Within r²SCAN, tetragonal Cu$_2$O$_4$Zn (I4$_1$/a) is found to have a Zn quadrupolar coupling constant C$_Q$ (absolute value) of 15.5 MHz, a highest-frequency Zn NQR line of 4.64 MHz, a zz component of the O electric-field-gradient tensor in its principal axis system of -10.9 ×10²¹ V/m², an EFG asymmetry parameter η at the O site of 0.52, an O quadrupolar coupling constant C$_Q$ (absolute value) of 6.76 MHz and a highest-frequency O NQR line of 1.94 MHz.

Within r²SCAN, Zr3Ni2RhZn3 (P-62m) is found to have a Ni quadrupolar coupling constant C$_Q$ (absolute value) of 26.1 MHz, a highest-frequency Ni NQR line of 13.0 MHz, a zz component of the Rh electric-field-gradient tensor in its principal axis system of 5.45 ×10²¹ V/m², an EFG asymmetry parameter η at the Rh site of 0.00, a zz component of the Zn electric-field-gradient tensor in its principal axis system of 2.97 ×10²¹ V/m² and an EFG asymmetry parameter η at the Zn site of 0.01.

tetragonal AlIr$_2$Mg (P4/mmm) was studied in r²SCAN, where its Al quadrupolar coupling constant C$_Q$ (absolute value) equals 2.25 MHz and its highest-frequency Al NQR line equals 0.676 MHz.

monoclinic GaNaSSe (Cc) was studied in r2SCAN+rVV10, where its S quadrupolar coupling constant C$_Q$ (absolute value) equals 15.7 MHz and its highest-frequency S NQR line equals 9.06 MHz.

VMo2S4 (C2/m) was studied in r²SCAN, where its Mo quadrupolar coupling constant C$_Q$ (absolute value) equals 1.95 MHz and its highest-frequency Mo NQR line equals 0.579 MHz.

Within r2SCAN+rVV10, La2AsSe (R-3m) is found to have an As quadrupolar coupling constant C$_Q$ (absolute value) of 8.23 MHz, a highest-frequency As NQR line of 4.11 MHz, a zz component of the Se electric-field-gradient tensor in its principal axis system of -1.17 ×10²¹ V/m² and an EFG asymmetry parameter η at the Se site of 0.00.

Within r²SCAN, orthorhombic FGdO$_4$S (Pnma) is found to have a S quadrupolar coupling constant C$_Q$ (absolute value) of 3.11 MHz, a highest-frequency S NQR line of 1.68 MHz, a zz component of the F electric-field-gradient tensor in its principal axis system of 5.12 ×10²¹ V/m² and an EFG asymmetry parameter η at the F site of 0.71.

tetragonal BaMn$_2$O$_8$V$_2$ (I4$_1$/acd) was studied in r2SCAN+U, where its Mn quadrupolar coupling constant C$_Q$ (absolute value) equals 11.8 MHz, its highest-frequency Mn NQR line equals 3.24 MHz, its zz component of the V electric-field-gradient tensor in its principal axis system equals -1.20 ×10²¹ V/m², its EFG asymmetry parameter η at the V site equals 0.95, its V quadrupolar coupling constant C$_Q$ (absolute value) equals 1.51 MHz and its highest-frequency V NQR line equals 0.293 MHz.

BCu₃Pd₃ (Fd-3m) was studied in r²SCAN, where its B quadrupolar coupling constant C$_Q$ (absolute value) equals 0.120 MHz and its highest-frequency B NQR line equals 0.060 MHz.

VCo6Ga (P4/mmm) was studied in r²SCAN, where its Ga quadrupolar coupling constant C$_Q$ (absolute value) equals 1.96 MHz and its highest-frequency Ga NQR line equals 0.980 MHz.

Y2CoZn (P21/m) was studied in r²SCAN, where its Zn quadrupolar coupling constant C$_Q$ (absolute value) equals 14.5 MHz and its highest-frequency Zn NQR line equals 4.33 MHz.

monoclinic HfSb$_2$Sn$_4$Zr$_2$ (C2) was studied in r²SCAN, where its Zr quadrupolar coupling constant C$_Q$ (absolute value) equals 8.93 MHz, its highest-frequency Zr NQR line equals 2.65 MHz, its zz component of the Sb electric-field-gradient tensor in its principal axis system equals 14.6 ×10²¹ V/m², its EFG asymmetry parameter η at the Sb site equals 0.99, its Sb quadrupolar coupling constant C$_Q$ (absolute value) equals 192 MHz and its highest-frequency Sb NQR line equals 50.8 MHz.

Within r²SCAN, chalcopyrite CuInS2 (I-42d) is found to have an In quadrupolar coupling constant C$_Q$ (absolute value) of 3.13 MHz, a highest-frequency In NQR line of 0.522 MHz, a zz component of the S electric-field-gradient tensor in its principal axis system of -6.48 ×10²¹ V/m², an EFG asymmetry parameter η at the S site of 0.56, a S quadrupolar coupling constant C$_Q$ (absolute value) of 10.9 MHz and a highest-frequency S NQR line of 5.72 MHz.

tetragonal AsCoNi$_5$ (P4/mmm) was studied in r²SCAN, where its As quadrupolar coupling constant C$_Q$ (absolute value) equals 12.9 MHz and its highest-frequency As NQR line equals 6.47 MHz.

NaCa2Si3O8(OH) (P-1) was studied in r²SCAN, where its H quadrupolar coupling constant C$_Q$ (absolute value) equals 0.108 MHz and its highest-frequency H NQR line equals 0.085 MHz.

Within r²SCAN, Ba2Mg6ZnIn (R-3m) is found to have a Mg quadrupolar coupling constant C$_Q$ (absolute value) of 7.47 MHz, a highest-frequency Mg NQR line of 2.23 MHz, a zz component of the Zn electric-field-gradient tensor in its principal axis system of 0.94 ×10²¹ V/m², an EFG asymmetry parameter η at the Zn site of 0.00, a Zn quadrupolar coupling constant C$_Q$ (absolute value) of 2.78 MHz and a highest-frequency Zn NQR line of 0.833 MHz.

rhombohedral AgAl$_4$Ge$_2$Y (R$\bar{3}$m) was studied in r²SCAN, where its Ge quadrupolar coupling constant C$_Q$ (absolute value) equals 10.4 MHz and its highest-frequency Ge NQR line equals 1.74 MHz.

Ba2Zn(BO3)2 (C2/m) was studied in r²SCAN, where its Zn quadrupolar coupling constant C$_Q$ (absolute value) equals 21.3 MHz, its highest-frequency Zn NQR line equals 6.38 MHz, its zz component of the B electric-field-gradient tensor in its principal axis system equals 2.62 ×10²¹ V/m², its EFG asymmetry parameter η at the B site equals 0.06, its B quadrupolar coupling constant C$_Q$ (absolute value) equals 2.57 MHz and its highest-frequency B NQR line equals 1.29 MHz.

Within r²SCAN, SrScPO (Pmc21) is found to have an O quadrupolar coupling constant C$_Q$ (absolute value) of 0.510 MHz and a highest-frequency O NQR line of 0.144 MHz.

Within r2SCAN+rVV10, orthorhombic Cl$_2$ORu (Immm) is found to have an O quadrupolar coupling constant C$_Q$ (absolute value) of 1.86 MHz, a highest-frequency O NQR line of 0.559 MHz, a zz component of the Cl electric-field-gradient tensor in its principal axis system of -20.0 ×10²¹ V/m², an EFG asymmetry parameter η at the Cl site of 0.36, a Cl quadrupolar coupling constant C$_Q$ (absolute value) of 39.5 MHz and a highest-frequency Cl NQR line of 20.2 MHz.

tetragonal Ir$_9$NbZr$_2$ (P4/mmm) was studied in r²SCAN, where its Nb quadrupolar coupling constant C$_Q$ (absolute value) equals 5.92 MHz and its highest-frequency Nb NQR line equals 0.987 MHz.

tetragonal CaHf$_2$Pd$_3$ (P4/mmm) was studied in r²SCAN, where its Hf quadrupolar coupling constant C$_Q$ (absolute value) equals 512 MHz and its highest-frequency Hf NQR line equals 110 MHz.

Within r²SCAN, hexagonal Ge$_2$MnZr$_6$ (P$\bar{6}$2m) is found to have a Ge quadrupolar coupling constant C$_Q$ (absolute value) of 18.9 MHz and a highest-frequency Ge NQR line of 3.14 MHz.

Within r²SCAN, tetragonal Cu$_4$Ga$_3$La$_2$Pd (P$\bar{4}$m2) is found to have a Pd quadrupolar coupling constant C$_Q$ (absolute value) of 114 MHz and a highest-frequency Pd NQR line of 34.3 MHz.